Simulation summary

formula, space group, theory, result
Ca6HfO8, #225, MACE-MPA-0 (machine-learned potential), cell volume 886.8 Å³; number of formula units Z 4
V, #229, RPBE, cell volume 27.84 Å³; number of atoms in the cell 2
K3VO4, #36, r²SCAN, cell volume (Z = 4) 583.7 Å³
FrLiCmO3, #63, r²SCAN, cell volume (24 atoms) 427.0 Å³; volume per atom 17.79 Å³
tetragonal CsAgCl2, -, PBE+D3(BJ), cell volume 254.3 Å³; number of formula units Z 2; volume per atom 31.79 Å³
La2Th3, #166, r2SCAN+rVV10, cell volume (hexagonal axes) 491.4 Å³; number of atoms in the cell 15
InGaS3, #9, GGA-PBEsol, cell volume (Z = 4) 475.7 Å³
NaCd4O5, Immm, r2SCAN+rVV10, cell volume (20 atoms) 252.2 Å³; volume per atom 12.61 Å³
PtAl3, #65, GGA-PBEsol, cell volume 120.2 Å³; number of formula units Z 2
Sr2Bi3, Pnna, r²SCAN, cell volume 715.8 Å³; number of formula units Z 4
PF3, #62, r2SCAN+rVV10, cell volume (16 atoms) 259.7 Å³; volume per atom 16.23 Å³
Ir4B, #63, r²SCAN, cell volume (Z = 4) 256.4 Å³
ScIrGa2, #63, HSE06, cell volume (16 atoms) 269.6 Å³
Cu3ZnF8, #1, r²SCAN, cell volume 147.4 Å³; number of formula units Z 1; volume per atom 12.28 Å³
double perovskite Cs2AgInF6, #225, r2SCAN+rVV10, cell volume 726.0 Å³; number of atoms in the cell 40; volume per atom 18.15 Å³
HfZr3N4, #47, optPBE-vdW, cell volume 97.03 Å³; number of atoms in the cell 8; volume per atom 12.13 Å³
SrGeCl, #166, HSE06, cell volume (hexagonal axes) 535.9 Å³; number of atoms in the cell 18
HgGe2ZnTe4, C2/m, r²SCAN, cell volume 418.1 Å³; number of atoms in the cell 16
TiMnCoSi, P42/mmc, r²SCAN, cell volume 92.24 Å³; number of atoms in the cell 8
C19H15NO3S, #2, r2SCAN+rVV10, cell volume 730.9 Å³; number of formula units Z 2
GaB2As2Sb, #156, HSE06, cell volume 108.1 Å³; number of formula units Z 1
CuSbTe2, #166, r2SCAN+SOC, cell volume (hexagonal axes) 308.0 Å³; number of atoms in the cell 12
Ni4SiGe3, #6, LDA, cell volume 100.2 Å³; number of atoms in the cell 8
PtAu, P-6m2, r²SCAN, cell volume 32.79 Å³; number of formula units Z 1
PdAs3, #204, GGA-PBEsol, cell volume 642.9 Å³; number of atoms in the cell 32
Zr4AlIn, P-6m2, GGA-PBEsol, cell volume 125.0 Å³; number of formula units Z 1
Na2PtSe2, C2/m, r2SCAN+rVV10, cell volume 225.8 Å³; number of formula units Z 2; volume per atom 22.58 Å³
SnSiO4, #82, GGA-PBEsol, cell volume 213.1 Å³; number of atoms in the cell 12
CdAlSbTe, #160, r2SCAN+rVV10, cell volume (hexagonal axes) 379.0 Å³; number of formula units Z 3
GeSi3C4, #160, PET-OMAD-S (machine-learned potential), "cell volume (hexagonal axes, 24 atoms) 271.2 Å³; volume per atom 11.30 Å³"
Sc2TiCO2, #194, r²SCAN, cell volume (12 atoms) 133.0 Å³
Ag5CuSn2, #25, GGA-PBE, cell volume 149.4 Å³; number of atoms in the cell 8